Computed values

| crystal | symmetry | case | method | remark | result |
|---|---|---|---|---|---|
| trigonal Al1 Ge1 O3 | P-31m | under 10 GPa | LAK | - | calculated min. direct gap 4.875 eV |
| monoclinic Ga6 Ir1 Ni5 | C2/m | - | r²SCAN | - | minimum Ni–Ga interatomic distance 2.47 Å; minimum Ir–Ga interatomic distance 2.56 Å |
| tetragonal La1 O1 P1 Zn1 | P4/nmm | N atom occupying an O lattice site, at the chemical potential limit most favorable to the defect | r2SCAN with HSE06 band edges | - | E_form at the VBM (q = 0) 1.56 eV; E_form at the VBM (q = -1) 1.58 eV |
| C2H6Se6 | P21/c | - | HSE06+D3 | - | calculated E_gap 1.4 eV |
| Li5AlO4 | Pbca | Li on Al's site | r2SCAN with HSE06 band edges | further charges may be stable | charge-state transition level (-/2-) referenced to the VBM 3.42 eV; charge-state transition level (-/2-) under the CBM 3.21 eV |
| Tl2TeS3 | Pnma | - | r2SCAN+rVV10 shifted to the HSE06 gap | - | calculated onset energy in excess of the band gap E_g 0.26 eV; E_onset (direct absorption, α = 10/μm) 2.34 eV; direct absorption coefficient at 589 nm 2.8 per μm; ideal solar cell efficiency η (thickness L = 0.5 μm, direct absorption) 19.9 % |
| rhombohedral B1 Ca2 Cl1 N2 | R-3m | - | PET-OMAD-S (machine-learned potential) | - | lowest zone-centre optic mode frequency (negative when imaginary) 69.56 cm⁻¹; directionally averaged lattice thermal conductivity κ_L at room temperature 7.057 W/m·K; lattice thermal conductivity perpendicular to the c axis at room temperature 8.240 W/m·K; c-axis component of the lattice thermal conductivity tensor at room temperature 4.692 W/m·K; directionally averaged lattice thermal conductivity at room temperature without isotope scattering 7.284 W/m·K |
| FeCoPd4Ni10 | C2/m | -0.5% uniaxial strain along [010] | r²SCAN | - | calculated E_gap 0.0 eV |
| orthorhombic Pd1 Ta3 | Cmmm | (100)-oriented surface, d_slab = 5.2 Å | PBEsol | - | calculated E_gap 0.0 eV |
| tetragonal Al2 Co1 Hf1 | P4/mmm | - | PBEsol | - | DOS near E_F (about ±0.4 eV) 0.654 states/eV per atom; spin polarisation near the Fermi level -1.34 %; maximum site-projected spin moment 0.291 Bohr magnetons |
| orthorhombic Cs1 I3 Zn1 | Cmc2_1 | - | r2SCAN+rVV10 | - | formation energy relative to the convex hull 2 meV atom⁻¹; crystal binding energy relative to isolated atoms 2.52 eV per atom; ρ_calc 4.61 g cm⁻³; SOC-corrected formation energy -1.138 eV per atom |
| tetragonal ordered Ba0.5Sr0.5WO4 | I-4 | - | TM | - | harmonic mean of the directional hole effective masses 2.619 m₀; mixing enthalpy with respect to I41/a BaWO4 and I41/a SrWO4 8.932 meV atom⁻¹ |